Computed values

DFT (r2SCAN) predicts that Na5TaO5 (C2/c) has a dν/dP of the highest-wavenumber mode of 6.8 cm-1/GPa, a mode gamma of the highest-energy phonon of 0.54, a minimum of −∂ln ωi/∂ln V over modes with ωi ≥ 50 cm-1 of -0.9 and a volumetric elastic modulus of 61 GPa.

DFT (r2SCAN) predicts that Y3Ga5O12 (Ia-3d) has a dν/dP of the highest-wavenumber mode of 4.8 cm-1/GPa, a mode gamma of the highest-energy phonon of 1.13, a minimum of −∂ln ωi/∂ln V over modes with ωi ≥ 50 cm-1 of 0.7 and a volumetric elastic modulus of 176 GPa. Measurements on it find a bulk modulus of 175 GPa (garnet, single crystal, from measured elastic constants, Brillouin scattering).

r²SCAN+rVV10 gives Bi2Te (P-3m1) a dν/dP of the highest-wavenumber mode of 1.8 cm-1/GPa, a mode gamma of the highest-energy phonon of 0.40, a minimum of −∂ln ωi/∂ln V over modes with ωi ≥ 50 cm-1 of -0.1 and a volumetric elastic modulus of 33 GPa.

r²SCAN+rVV10 predicts that nevskite (BiSe) has a dν/dP of the highest-wavenumber mode of 2.2 cm-1/GPa, a mode gamma of the highest-energy phonon of 0.41, a minimum of −∂ln ωi/∂ln V over modes with ωi ≥ 50 cm-1 of 0.1 and a volumetric elastic modulus of 32 GPa.

r²SCAN+U predicts that Bi2NiMnO6 (C2/c) has a dν/dP of the highest-wavenumber mode of 7.0 cm-1/GPa, a mode gamma of the highest-energy phonon of 1.48, a minimum of −∂ln ωi/∂ln V over modes with ωi ≥ 50 cm-1 of -0.36 and a volumetric elastic modulus of 135 GPa.

DFT (r2SCAN) gives Ti2CdC (P63/mmc) a dν/dP of the highest-wavenumber mode of 4.6 cm-1/GPa, a mode gamma of the highest-energy phonon of 0.90, a minimum of −∂ln ωi/∂ln V over modes with ωi ≥ 50 cm-1 of 0.86 and a volumetric elastic modulus of 123 GPa.

DFT (r2SCAN) predicts that β-BeO has a dν/dP of the highest-wavenumber mode of 3.6 cm-1/GPa, a mode gamma of the highest-energy phonon of 0.77, a minimum of −∂ln ωi/∂ln V over modes with ωi ≥ 50 cm-1 of -1.47 and a volumetric elastic modulus of 211 GPa. Experimentally, BeO (wurtzite, P63mc) has a bulk modulus of 222.83 GPa (298 K, isothermal, Hill average of single-crystal elastic constants, ultrasonic pulse).

DFT (r2SCAN) predicts that Y6MoO12 (R-3) has a dν/dP of the highest-wavenumber mode of 4.7 cm-1/GPa, a mode gamma of the highest-energy phonon of 0.96, a minimum of −∂ln ωi/∂ln V over modes with ωi ≥ 50 cm-1 of 0.83 and a volumetric elastic modulus of 155 GPa.

DFT (r2SCAN) predicts that hexagonal close-packed Zr has a dν/dP of the highest-wavenumber mode of 4.8 cm-1/GPa, a mode gamma of the highest-energy phonon of 3.30, a minimum of −∂ln ωi/∂ln V over modes with ωi ≥ 50 cm-1 of -0.9 and a volumetric elastic modulus of 96 GPa. Measurements on Zr (P63/mmc) find a bulk modulus of 91 GPa (polycrystal, crystal bar).

r²SCAN+U predicts that Ta2VO6 (P42/mnm) has a dν/dP of the highest-wavenumber mode of 3.8 cm-1/GPa, a mode gamma of the highest-energy phonon of 0.91, a minimum of −∂ln ωi/∂ln V over modes with ωi ≥ 50 cm-1 of -5.5 and a volumetric elastic modulus of 206 GPa.